Simulation summary

compound	symmetry	functional	result
PtAg3	Pm-3m	rVV10	cell volume 70.18 Å³; number of formula units Z 1; volume per atom 17.55 Å³
C1 Mo1 Ti1	No. 166	r2SCAN	cell volume V (hexagonal axes) 228.2 Å³; number of formula units Z 6; volume per atom 12.68 Å³
C6 Ti5 V1	No. 12	PET-OMat-S (machine-learned potential)	unit-cell volume (Z = 2) 239.4 Å³
ordered Ba2CdSb1.5P0.5	No. 8	HSE06	unit-cell volume (20 atoms) 726.5 Å³
InAl2C	P63/mmc	optB88-vdW	volume of the conventional unit cell (8 atoms) 123.4 Å³; volume per atom 15.42 Å³
C3 Sn2 Zr5	No. 166	PET-OMAD-S (machine-learned potential)	unit cell volume (hexagonal axes, Z = 3) 499.3 Å³
Ga4 Hf1 Ti2	No. 71	HSE06	unit cell volume 230.1 Å³; number of atoms in the cell 14
Ag7 As16 Be1 In23 Se16 Zn1	No. 1	HSEsol	cell volume (64 atoms) 1726 Å³
Ga2 In4 S1 Se5	No. 156	rev-vdW-DF2	unit-cell volume 331.2 Å³; number of atoms in the cell 12; volume per atom 27.60 Å³
Cd3 Mg3 S1 Se5	No. 156	PBEsol	cell volume (12 atoms) 319.1 Å³; volume per atom 26.59 Å³
As1 Pd1	No. 194	r2SCAN	unit cell volume (Z = 2) 69.72 Å³
Ni1 Pd1 W1	No. 63	PET-OMat-S (machine-learned potential)	unit cell volume (12 atoms) 165.5 Å³
platinum digermanide	No. 58	PET-OMAD-S (machine-learned potential)	unit cell volume (6 atoms) 104.5 Å³
Al1 Cu1	No. 156	PBE	volume of the conventional unit cell (Z = 4) 110.8 Å³
Cu3 Ga1	No. 221	mBEEF	cell volume V (4 atoms) 48.74 Å³
Mn8 Nb1 Sc3	No. 1	r2SCAN	unit cell volume (Z = 1) 196.1 Å³
Bi2 C1	No. 7	r2SCAN+rVV10	cell volume V 1257 Å³; number of formula units Z 16; volume per atom 26.19 Å³
La1 Ru2 Si2	No. 139	LAK	cell volume (10 atoms) 183.2 Å³; volume per atom 18.32 Å³
Ba3Pd2Ge4	C2/m	PBEsol	unit cell volume (18 atoms) 471.0 Å³; volume per atom 26.17 Å³
C3 Ca1 N6 Na4	No. 229	r2SCAN	unit cell volume (28 atoms) 372.7 Å³
Cr6 Si1 Zn1	No. 200	r2SCAN	volume of the unit cell (Z = 1) 103.0 Å³; volume per atom 12.88 Å³
La2Ir4GaSi3	P-4m2	r2SCAN+SOC	cell volume V (10 atoms) 178.2 Å³; volume per atom 17.82 Å³
zinc-blende gallium antimonide	-	PET-OMat-S (machine-learned potential)	volume of the conventional unit cell 240.2 Å³; number of atoms in the cell 8
Hf2AlN MAX phase	No. 194	r2SCAN	cell volume V 124.8 Å³; number of atoms in the cell 8
ordered Ge0.1Si0.9	No. 44	GFN1-xTB (tight binding)	unit cell volume 444.1 Å³; number of atoms in the cell 20
tetragonal strontium bismuth tantalate	-	r2SCAN	cell volume V 376.6 Å³; number of formula units Z 2
Ir1 Pt5	No. 123	r2SCAN	volume of the conventional unit cell 90.66 Å³; number of atoms in the cell 6
alpha-ZrSi	Pnma	PBEsol	volume of the unit cell (8 atoms) 138.3 Å³
Cr1 Cs2 F5 O1 Rb1	No. 42	r2SCAN+U	unit cell volume (40 atoms) 764.0 Å³
YNiZnSi2	I-4m2	r2SCAN	conventional cell volume (10 atoms) 156.6 Å³; volume per atom 15.66 Å³
Co1 La5 O16 Re3	No. 2	r2SCAN+U	volume of the unit cell (25 atoms) 323.5 Å³
La6FeCu2	P21/c	r2SCAN	conventional cell volume 537.7 Å³; number of formula units Z 2